Al7Ni4Co3 (Pm, No. 6), neutral Al monovacancy (V_Al) (site 1 of 7), 28-atom supercell
functional: MS-B86bl
DOS within ~0.4 eV of E_F: 0.505 states/eV per atom

Cu7Ni2 (P-62m, No. 189), Pd substituting for Cu (Pd_Cu) (13-fold site), x_Pd = 14.3%
functional: r²SCAN+rVV10
DOS within ~0.4 eV of E_F: 0.705 states/eV per atom

HfSbTe4 (C2, No. 5)
functional: DFT-LDA
DOS within ~0.4 eV of E_F: 0.521 states/eV per atom

AlIn2Sb3 (Imm2)
functional: DFT (PBEsol)
DOS within ~0.4 eV of E_F: 0.348 states/eV per atom
mixing enthalpy with respect to Cmcm InSb and Cmcm AlSb: 21.39 meV/atom

FeCr3B2 (Fmm2, No. 42)
functional: TASK
remark: doubtful
DOS within ~0.4 eV of E_F: 0.581 states/eV per atom
spin polarization P close to the Fermi level: -31.91 %
maximum local spin moment: 2.316 μB

GaPt6Y (P4/mmm, No. 123)
functional: HSE06 hybrid DFT
DOS within ~0.4 eV of E_F: 0.488 states/eV per atom

Mo4WNb2 (Fmm2, No. 42), Ta substituting for Nb (Ta_Nb) (next to 2 Mo, 4 Nb and 2 W), x_Ta = 12.5%
functional: r²SCAN+SOC
DOS within ~0.4 eV of E_F: 0.549 states/eV per atom

RhIrFeV (I-4m2, No. 119)
functional: DFT (PBEsol)
remark: doubtful
DOS within ~0.4 eV of E_F: 0.915 states/eV per atom
maximum local spin moment: 2.318 μB

RhPtCu2 (P4/mmm), Ga substituting for Pt, 1 in 8
functional: DFT-LDA
DOS within ~0.4 eV of E_F: 1.258 states/eV per atom

GeSi3C (R-3m)
functional: GFN1-xTB (tight binding)
DOS within ~0.4 eV of E_F: 0.095 states/eV per atom

CoZr3 (Cmcm, No. 63)
functional: r²SCAN+rVV10
DOS within ~0.4 eV of E_F: 1.124 states/eV per atom

C15 TiCo2 (Fd-3m), Ba substituting for Ti, 1 in 8
functional: vdW-DF2
DOS within ~0.4 eV of E_F: 1.532 states/eV per atom

CoNb2Ta2 (I4/mmm, No. 139)
functional: r²SCAN+rVV10
DOS within ~0.4 eV of E_F: 0.843 states/eV per atom

Pt3RhCa2Si4 (C222, No. 21), Hf substituting for Ca (Hf_Ca), substitution level 1/6
functional: r2SCAN meta-GGA
DOS within ~0.4 eV of E_F: 0.368 states/eV per atom

MnCo2Ge (Fm-3m), Sb substituting for Mn, 1 in 8
functional: DFT (PBEsol)
DOS within ~0.4 eV of E_F: 0.421 states/eV per atom
spin polarization P close to the Fermi level: 41.78 %
net magnetic moment of the simulation cell (spin only): 38 μB
maximum local spin moment: 3.127 μB

Nb7BaO9 (P4/mmm, No. 123), Cl substituting for O (Cl_O) (site 1 of 4), substitution level 1/18
functional: r²SCAN+rVV10
DOS within ~0.4 eV of E_F: 0.244 states/eV per atom